Within PET-MAD-S 1.6 (machine-learned potential), orthorhombic zirconium ruthenium phosphide is found to have a unit-cell volume (12 atoms) of 183.7 Å³.
Within SevenNet-l3i5 (machine-learned potential), AgCu<sub>2</sub>SbO<sub>4</sub> (#121) (remark: doubtful: it relaxed to a cell whose proportions differ from the given one's by over 8%) is found to have a unit-cell volume (16 atoms) of 222.6 Å³.
Within PET-OMAD-S (machine-learned potential), Ti3Mo2 (I4/mmm) is found to have a unit-cell volume of 156.3 Å³ and a number of formula units Z of 2.
Within r²SCAN, YGa<sub>3</sub> (#166) is found to have a unit-cell volume (hexagonal axes, Z = 9) of 688.3 Å³.
Within r²SCAN+rVV10, Ta<sub>2</sub>NbSnS<sub>8</sub> (#25) is found to have a unit-cell volume of 247.3 Å³, a number of formula units Z of 1 and a volume per atom of 20.61 Å³.
Lu<sub>2</sub>BiO<sub>2</sub> (#139) was studied in r²SCAN, where its unit-cell volume (Z = 2) equals 190.0 Å³.
Within EAM (force field), D022 TaPt<sub>3</sub> is found to have a unit-cell volume (8 atoms) of 127.8 Å³.
Li<sub>2</sub>LaPd<sub>2</sub>As<sub>2</sub> (#166) was studied in r²SCAN, where its unit-cell volume (hexagonal axes, Z = 3) equals 381.1 Å³ and its volume per atom equals 18.15 Å³.
WRu (Pm-3m) was studied in r²SCAN, where its unit-cell volume (2 atoms) equals 30.05 Å³.
Within r²SCAN, Ge<sub>2</sub>Si<sub>3</sub> (#74) is found to have a unit-cell volume of 421.2 Å³, a number of formula units Z of 4 and a volume per atom of 21.06 Å³.
Within r²SCAN, BaCu<sub>4</sub>O<sub>5</sub> (#12) is found to have a unit-cell volume (Z = 8) of 1150 Å³.
BaSnSTe (Pmm2) was studied in GGA-PBEsol, where its unit-cell volume (8 atoms) equals 265.7 Å³.
Within HSE, YAsO<sub>2</sub>S (#156) is found to have a unit-cell volume of 77.71 Å³ and a number of atoms in the cell of 5.
1T-hafnium disulphide (#164) was studied in LDA, where its unit-cell volume equals 62.15 Å³, its number of atoms in the cell equals 3 and its volume per atom equals 20.72 Å³.
Within r²SCAN+D3(BJ), WTa2S5Te (Cm) is found to have a unit-cell volume (Z = 2) of 367.8 Å³.
CrZrWN3 (P3m1) was studied in optB88-vdW, where its unit-cell volume equals 62.07 Å³ and its number of atoms in the cell equals 6.